DFT results

According to DFT (r2SCAN), hexagonal InPtYb in P-62m has a dip position in the reflection spectrum of 530 nm and a dip reflectivity R_dip of 49 %. According to DFT (r2SCAN), Ag2Ta3TeS6 in Amm2 has a dip position in the reflection spectrum of 530 nm and a dip reflectivity R_dip of 32 %. At the DFT (r2SCAN) level, Mg3Ga3Al in C2/m shows a dip position in the reflection spectrum of 690 nm and a dip reflectivity R_dip of 59 %. According to DFT (r2SCAN), monoclinic V3Se4 in C2/m has a dip position in the reflection spectrum of 650 nm and a dip reflectivity R_dip of 32 %. At the DFT (r2SCAN) level, tetragonal AgCeAsO in P4/nmm shows a dip position in the reflection spectrum of 480 nm and a dip reflectivity R_dip of 10 %. According to DFT (r2SCAN), hexagonal Fe6MnGe in P-6m2 has a dip position in the reflection spectrum of 690 nm and a dip reflectivity R_dip of 55 %. At the DFT (r2SCAN) level, La3NiIr2Sn3 in P-62m shows a dip position in the reflection spectrum of 520 nm and a dip reflectivity R_dip of 47 %. At the DFT (r2SCAN) level, SrMg5In6 in Cmmm shows a dip position in the reflection spectrum of 500 nm and a dip reflectivity R_dip of 72 %. At the DFT (r2SCAN) level, trigonal Al2Ga2ScSr in P-3m1 shows a dip position in the reflection spectrum of 410 nm and a dip reflectivity R_dip of 45 %. At the DFT (r2SCAN) level, Ba4LaTa3O12 in Im-3m shows a dip position in the reflection spectrum of 610 nm and a dip reflectivity R_dip of 1 %. At the DFT (r2SCAN) level, hexagonal Sn3Rh2RuMg3 in P-62m shows a dip position in the reflection spectrum of 440 nm and a dip reflectivity R_dip of 35 %.